DFT results

Li2Mg12ScAlO16 (P4/mmm)
functional: r²SCAN+rVV10
volume of the unit cell (Z = 1): 294.1 Å³

AlAs<sub>2</sub>Bi<sub>2</sub>Ga<sub>3</sub> (Cm)
functional: SevenNet-0 (machine-learned potential)
unit-cell volume: 450.7 Å³
number of atoms in the cell: 16
volume per atom: 28.17 Å³

ordered GaSe<sub>0.5</sub>S<sub>0.5</sub> (P3m1)
functional: PBE+D3
cell volume V: 188.8 Å³
number of atoms in the cell: 8
volume per atom: 23.60 Å³

LiMgRh<sub>2</sub>Zn<sub>2</sub> (P1)
functional: DFT (r2SCAN)
volume of the conventional unit cell: 166.0 Å³
number of atoms in the cell: 12

CoSi<sub>3</sub>Zr (Cmmm)
functional: hybrid DFT (HSE06)
cell volume V (20 atoms): 293.1 Å³
volume per atom: 14.65 Å³

C<sub>4</sub>N<sub>2</sub>Nb<sub>3</sub>Ti<sub>3</sub> (P4mm)
functional: hybrid DFT (HSE06)
unit cell volume: 124.2 Å³
number of atoms in the cell: 12

eulytite (Bi<sub>4</sub>O<sub>12</sub>Si<sub>3</sub>)
functional: LAK
volume of the unit cell (76 atoms): 1127 Å³
volume per atom: 14.83 Å³

Ge<sub>2</sub>K<sub>3</sub>PaTe<sub>6</sub> (C2/m)
functional: r²SCAN+rVV10
conventional cell volume (Z = 2): 812.9 Å³
volume per atom: 33.87 Å³

Bi<sub>2</sub>SrZn<sub>2</sub> (I4/mmm)
functional: DFT (r2SCAN)
unit cell volume (10 atoms): 273.8 Å³

CoMnNi<sub>6</sub> (Amm2)
functional: MEAM (force field)
unit cell volume (16 atoms): 177.8 Å³

Ti2Cu3Ga (R-3m)
functional: DFT-PBEsol
volume of the unit cell (hexagonal axes): 244.2 Å³
number of atoms in the cell: 18

HfTiNi2SiGe (Cm)
functional: hybrid DFT (HSE06)
cell volume V (24 atoms): 364.4 Å³

FeMo<sub>2</sub>O<sub>8</sub>Rb (P-3)
functional: DFT-PBEsol
remark: not the ground state
cell volume V: 209.2 Å³
number of formula units Z: 1
volume per atom: 17.44 Å³

CaCo2Si2N (I4/mmm)
functional: hybrid DFT (HSE06)
unit cell volume (12 atoms): 160.6 Å³
volume per atom: 13.38 Å³

Cd<sub>7</sub>HgTe<sub>8</sub> (P3m1)
functional: DFT (r2SCAN)
unit-cell volume: 565.1 Å³
number of formula units Z: 1

Mg3SSeTe (Imm2, orthorhombic)
functional: hybrid DFT (HSE06)
unit cell volume (12 atoms): 327.2 Å³
volume per atom: 27.27 Å³

CdSiSr (P6<sub>3</sub>/mmc)
functional: DFT-PBEsol
unit-cell volume: 153.2 Å³
number of atoms in the cell: 6
volume per atom: 25.53 Å³

In3SbAsP (Cm)
functional: r²SCAN+rVV10
cell volume: 350.3 Å³
number of atoms in the cell: 12

AuGeSr (P-6m2)
functional: optB86b-vdW+U
volume of the conventional unit cell: 74.05 Å³
number of formula units Z: 1

HTl (Fm-3m)
functional: DFT-PBE
unit-cell volume: 152.5 Å³
number of atoms in the cell: 8
volume per atom: 19.07 Å³

AlGa<sub>3</sub> (I4/mmm)
functional: DFT (LDA)
volume of the conventional unit cell: 134.8 Å³
number of formula units Z: 2
volume per atom: 16.86 Å³

MoSSe<sub>3</sub>W (Pmc2<sub>1</sub>)
functional: rVV10
unit cell volume: 248.5 Å³
number of atoms in the cell: 12

Bi<sub>2</sub>FeO<sub>6</sub>Ru (Pmm2)
functional: PET-OMat-S (machine-learned potential)
remark: doubtful: it relaxed to a cell whose proportions differ from the given one's by over 8%
unit-cell volume (Z = 1): 147.0 Å³
volume per atom: 14.70 Å³

Ir3Au (P4/mmm)
functional: PET-OMat-S (machine-learned potential)
unit cell volume (4 atoms): 61.34 Å³